First-principles data

Pnma Ir2Si(010) on Cmcm TiSi2(021) / r2SCAN+rVV10 / work of separation 3.99 J/m2 / shortest distance across the interface 2.25 Å / work function difference (Ir₂Si minus TiSi₂) 0.30 eV
TiNbNi (space group #69) / r2SCAN / single-crystal elastic constant C44 46.4 GPa / single-crystal elastic constant C55 84.6 GPa / single-crystal elastic constant C66 34.8 GPa
lutetium nickel borocarbide (space group #139) / r2SCAN+rVV10 / formation energy per atom -0.56 eV/atom
YCoCuGe₂ (space group #119) / r2SCAN / magnitude of e²qQ/h at the Ge site 28.3 MHz / frequency of the uppermost Ge NQR line 4.68 MHz
Na₂LiNpBr₆ (space group #146) / r2SCAN+U / energy above hull (E_hull) 32 meV per atom / density ρ 4.21 g/cm³
Ag₃Sb on an AlN(101̄0) substrate / r2SCAN / interface energy E_int 1.90 J/m2
Cu₂GaAlSe₂S₂ (space group #5), Si substituting for Ga (Si_Ga) / DD-RSH-CAM / (-1/+1) CTL above the VBM 2.47 eV / (-1/+1) CTL below the CBM 0.35 eV
Mg₂Ga₇ (space group #162) / r2SCAN / principal component of the electric field gradient at the magnesium site -1.03 ×10²¹ V/m² / quadrupole asymmetry parameter for magnesium 0.00 / magnitude of e²qQ/h at the Mg site 4.98 MHz / frequency of the uppermost Mg NQR line 1.49 MHz
monoclinic CeTaO4 (space group P21/c) / HSE06 / optical permittivity ε_opt 4.46 / index of refraction 2.11 / Δn 0.049 / reflectance in the transparent region below the gap 0.128 / electronic polarizability 10.3 Å³ per formula unit
Sr₃Pd₂Au₂Ge₄ (space group #71) / r2SCAN / bare intraband plasma frequency ħω_p 3.80 eV / minimum unscreened plasma energy over polarizations 2.46 eV / first (lowest) plasmon energy 12.78 eV / plasmonic figure of merit −ε′/ε″ at 633 nm 0.54 / fraction of incident sunlight absorbed by an opaque specimen 45 % / visible transmittance T_vis at a film thickness of 10 nm 47 %
Ca₁₁Mn₂N₁₀ (space group #8) / r2SCAN / effective density of states at the valence band edge at 300 K 1.2e+20 per cm³ / energy separation to the next valence band of the same spin 0.09 eV / magnitude of the VBM offset between spin channels 0.30 eV
ScMoO₄Cl (space group #129) / r2SCAN shifted to the HSE06 gap / direct absorption edge (α = 1 μm⁻¹) 5.10 eV / computed absorption onset relative to the band gap 0.71 eV / direct absorption edge (α = 10 μm⁻¹) 5.21 eV / α_dir(589 nm) 0.00 per μm / ideal solar cell efficiency η (thickness L = 0.5 μm, direct absorption) 0.0 %
KMnPO₃F₃ (space group #14) / HSE06 / size of the largest magnetic moment inside any manganese atomic sphere 3.31 Bohr magnetons
CsSrVSe₄ (space group #11) / r2SCAN + SOC / SOC-induced valence-band spin splitting 0.00 meV / α (VB spin splitting) 0.00 eV Å / conduction-band spin splitting 0.00 meV / coefficient α of the linear-in-k spin splitting in the conduction band 0.00 eV Å
C₈H₈Br₂CoN₄ (space group #98) / r2SCAN+rVV10 and HSE06 / single-crystal elastic constant C11 29.2 GPa / single-crystal elastic constant C12 9.7 GPa / single-crystal elastic constant C13 21.8 GPa / single-crystal elastic constant C33 56.5 GPa / single-crystal elastic constant C44 13.1 GPa / single-crystal elastic constant C66 8.2 GPa
Heusler Rh₂CuSn (space group #225) / BLYP / formation energy per atom -0.22 eV/atom